SevenNet-0+D3(BJ) (machine-learned potential) run on In4TeSeS2 (P1) finished: conventional cell volume (16 atoms) = 472.4 Å³, volume per atom = 29.52 Å³
HSE06 run on PbSiGe2 (Pmm2) finished: conventional cell volume = 208.5 Å³, number of atoms in the cell = 8
r²SCANh+SOC run on MgHgZn2Se2S2 (Cm) finished: conventional cell volume (16 atoms) = 373.2 Å³
SevenNet-l3i5 (machine-learned potential) run on NiAs-type RhBi finished: conventional cell volume (4 atoms) = 86.77 Å³
r2SCAN run on SrDy2O4 (No. 62) finished: conventional cell volume (Z = 4) = 408.2 Å³
PBEsol run on Ba2ZrTiO6 (No. 123) finished: conventional cell volume = 136.0 Å³, number of formula units Z = 1
PBEsol run on InSb2Se (No. 2) finished: conventional cell volume = 245.8 Å³, number of formula units Z = 2
HSE06 run on BaAg2Se2 (No. 139) finished: conventional cell volume = 251.6 Å³, number of atoms in the cell = 10
r2SCAN run on Cs3Ac(AsO4)2 (No. 164) finished: conventional cell volume (14 atoms) = 292.6 Å³
r2SCAN run on SrAl2O4 (Pnma) finished: conventional cell volume = 284.3 Å³, number of atoms in the cell = 28, volume per atom = 10.15 Å³
PBEsol run on CsIrS2 (No. 164) finished: conventional cell volume (Z = 1) = 88.29 Å³
PBEsol run on Hg4SSe2Te (C2) finished: conventional cell volume (32 atoms) = 940.3 Å³
PBEsol run on Cd2P3I (C2/c) finished: conventional cell volume = 560.5 Å³, number of formula units Z = 4
r²SCAN+rVV10 run on Ag16Hg7MnSn8Se8S24 (No. 8) finished: conventional cell volume = 3182 Å³, number of atoms in the cell = 128
r2SCAN run on EuTiN2 (No. 59) finished: conventional cell volume = 110.5 Å³, number of formula units Z = 2
mBEEF run on MgTe (No. 160) finished: conventional cell volume (hexagonal axes) = 607.5 Å³, number of formula units Z = 9
r2SCAN run on half-Heusler MgPtSb (F-43m) finished: conventional cell volume (12 atoms) = 249.2 Å³
r2SCAN run on TiVP2 (Pnnm) finished: conventional cell volume = 121.1 Å³, number of atoms in the cell = 8
r²SCAN+SOC run on Ta2Co (I4/mcm) finished: conventional cell volume (Z = 4) = 183.3 Å³
r²SCAN+D4 run on LiCu2SbS4 (I-42m) finished: conventional cell volume = 316.6 Å³, number of formula units Z = 2
WC run on Zr2V3Fe (No. 166) finished: conventional cell volume (hexagonal axes) = 278.2 Å³, number of atoms in the cell = 18, volume per atom = 15.46 Å³
r²SCAN+D3(BJ) run on CTe2 (No. 136) finished: conventional cell volume (6 atoms) = 218.9 Å³
PBE run on C15 HfNi2 finished: conventional cell volume = 333.0 Å³, number of atoms in the cell = 24
PBEsol run on defect chalcopyrite HgGa2Se4 (I-4) finished: conventional cell volume = 356.6 Å³, number of atoms in the cell = 14
r²SCAN+U+rVV10 run on BiTiO3 (No. 2) finished: conventional cell volume = 874.8 Å³, number of formula units Z = 12
PBEsol run on wurtzite CdO (P63mc) finished: conventional cell volume = 65.17 Å³, number of formula units Z = 2, volume per atom = 16.29 Å³
r²SCAN+rVV10 run on NaMn2CrO6 (Cm) finished: conventional cell volume = 235.8 Å³, number of formula units Z = 2, volume per atom = 11.79 Å³
HSE06 run on NbNi2Cu (P4/mmm) finished: conventional cell volume (Z = 1) = 50.87 Å³
HSEsol run on Ni4Au (No. 12) finished: conventional cell volume (10 atoms) = 124.4 Å³
r2SCAN run on Sc2Cu3 (I4/mmm) finished: conventional cell volume (10 atoms) = 157.3 Å³
PBEsol run on LiAl2 (No. 139) finished: conventional cell volume = 98.46 Å³, number of formula units Z = 2, volume per atom = 16.41 Å³
rigid-ion Morse (force field) run on BaSr2Sn3O9 (No. 164) finished: conventional cell volume = 204.9 Å³, number of atoms in the cell = 15, volume per atom = 13.66 Å³